compound & space group & case & functional & remark & E$_f$ [eV/atom] \\
\hline
FeNa$_2$O$_4$Ti & P2/m, monoclinic & - & r²SCAN & - & -2.30 \\
LaPd$_4$Sr$_3$ & Im$\bar{3}$m, cubic & spin-restricted & r²SCAN & - & -0.61 \\
Br$_3$CsI$_3$ & P1, triclinic & - & r2SCAN+rVV10 & - & -0.62 \\
MnNSbU & P4/nmm, tetragonal & - & r2SCAN+rVV10 & - & -0.96 \\
silver mercury iodide & P$\bar{4}$2m, tetragonal & - & PBEsol+D3(BJ) & doubtful: it includes the strain energy of another functional's geometry & -0.48 \\
Al2PSb & R-3m & - & r²SCAN & - & -0.15 \\
Sr2Hg2U3O12 & C2/m & - & r²SCAN & - & -2.90 \\
B$_4$Ca$_2$Ni$_5$ & C2/m, monoclinic & - & r²SCAN & - & -0.36 \\